| Formula | Space group | System | observed | Method | Result |
|---|---|---|---|---|---|
| Zn(OH)2 | P21 | no spin | Zn(OH)2 (P212121): density 3.082 g/cm³ | r²SCAN+rVV10 | crystal density 3.94 g/cm^3; atomization energy per atom 3.69 eV/atom |
| Sn | R-3 | - | Sn (phase not stated): cohesive energy 302 kJ/mol (heat of sublimation at 0 K, vapor pressure); Sn (white (β), I41/amd): density 7.28 g/cm³ (298 K) | DFT (r2SCAN) | crystal density 6.26 g/cm^3; atomization energy per atom 3.16 eV/atom; N(EF) 0.147 per eV per atom |
| Ca₂Si₂Br | R3̄m | - | - | r²SCAN+rVV10 | crystal density 3.11 g/cm^3; atomization energy per atom 4.10 eV/atom; N(EF) 0.307 per eV per atom |
| Ni5Ga2Te4 | P-3m1 | - | - | r²SCAN+rVV10 | crystal density 8.07 g/cm^3; formation energy ΔEcp relative to the most competing phases 74 meV per atom; atomization energy per atom 3.93 eV/atom; N(EF) 0.50 per eV per atom |
| LiCu₃I₄ | P4̄3m | - | - | r²SCAN+rVV10 | crystal density 5.48 g/cm^3; formation energy ΔEcp relative to the most competing phases 40 meV per atom; atomization energy per atom 2.93 eV/atom |
| Ta₂MoOs | Fm3̄m | - | - | DFT (r2SCAN) | crystal density 16.60 g/cm^3; formation energy ΔEcp relative to the most competing phases -85 meV per atom; atomization energy per atom 7.87 eV/atom; N(EF) 0.25 per eV per atom |
| hafnium nitride bromide | P4/nmm | - | - | r²SCAN+D4 | crystal density 7.80 g/cm^3 |
| CrMoO₄(P₂O₇) | P2₁/m | - | - | r²SCAN+rVV10 | crystal density 3.45 g/cm^3; atomization energy per atom 5.25 eV/atom |
| indium(II) bromide | Pnna | - | density 4.22 g/cm³ | r²SCAN+rVV10 | crystal density 4.40 g/cm^3; formation energy ΔEcp relative to the most competing phases 29 meV per atom; atomization energy per atom 2.76 eV/atom |
| HfCoCuAl | P3m1 | - | - | DFT (r2SCAN) | crystal density 9.57 g/cm^3; formation energy ΔEcp relative to the most competing phases 7 meV per atom; atomization energy per atom 5.09 eV/atom; N(EF) 0.27 per eV per atom |
| TiVF₆ | P2₁/c | - | - | r²SCAN+U | crystal density 3.13 g/cm^3; formation energy ΔEcp relative to the most competing phases -8 meV per atom |
| BeCo₂O₄ | P3̄m1 | - | - | DFT (r2SCAN) | crystal density 5.57 g/cm^3; formation energy ΔEcp relative to the most competing phases 51 meV per atom; atomization energy per atom 5.27 eV/atom |
| Rb₂SrS₄ | I4̄2d | - | - | DFT (r2SCAN) | crystal density 2.91 g/cm^3; formation energy ΔEcp relative to the most competing phases 50 meV per atom; atomization energy per atom 3.49 eV/atom |
| Ta3Fe2Si3C | P63/mcm | no spin | - | DFT-PBE | crystal density 10.77 g/cm^3; atomization energy per atom 6.66 eV/atom; N(EF) 0.94 per eV per atom |
| dilithium telluride | P4̄3m | - | Li2Te (Fm-3m): cohesive energy 2.97 eV per atom (heats of formation); Li2Te (fluorite, Fm-3m): density 3.39 g/cm³ (X-ray) | DFT (r2SCAN) | crystal density 3.56 g/cm^3; formation energy ΔEcp relative to the most competing phases 82 meV per atom; atomization energy per atom 2.92 eV/atom |
| BaCaCl₂F₂ | P4mm | - | - | r²SCAN+rVV10 | crystal density 3.98 g/cm^3; formation energy ΔEcp relative to the most competing phases 61 meV per atom; atomization energy per atom 5.07 eV/atom |
| Cu₂HgSe₂ | P2₁/c | - | - | DFT (r2SCAN) | crystal density 7.45 g/cm^3; formation energy ΔEcp relative to the most competing phases 23 meV per atom; atomization energy per atom 2.84 eV/atom |
| potassium difluorodioxoiodate | Pca2₁ | - | - | r²SCAN+rVV10 | crystal density 3.91 g/cm^3; formation energy ΔEcp relative to the most competing phases 11 meV per atom; atomization energy per atom 3.23 eV/atom |
| ZrIBr | Pnma | - | - | r²SCAN+rVV10 | crystal density 5.71 g/cm^3; formation energy ΔEcp relative to the most competing phases -3 meV per atom; atomization energy per atom 4.25 eV/atom |
| LaFe3Co2 | P6/mmm | - | - | DFT-PBE | crystal density 7.69 g/cm^3; formation energy ΔEcp relative to the most competing phases 91 meV per atom; atomization energy per atom 4.82 eV/atom; N(EF) 1.03 per eV per atom |
| Ni5CdP3 | Cmcm | - | - | DFT (r2SCAN) | crystal density 7.11 g/cm^3; atomization energy per atom 4.21 eV/atom; N(EF) 0.47 per eV per atom |
| yttrium oxide hydroxide | Pca2₁ | - | - | r²SCAN+rVV10 | crystal density 4.77 g/cm^3; formation energy ΔEcp relative to the most competing phases 15 meV per atom; atomization energy per atom 5.99 eV/atom |
| Na₄FeO₂F₃ | R3̄m | - | - | r²SCAN+U | crystal density 3.49 g/cm^3; formation energy ΔEcp relative to the most competing phases 16 meV per atom |
| Li₃YBi₂ | I4̄2d | - | - | DFT (r2SCAN) | crystal density 5.24 g/cm^3; formation energy ΔEcp relative to the most competing phases 100 meV per atom; atomization energy per atom 2.95 eV/atom |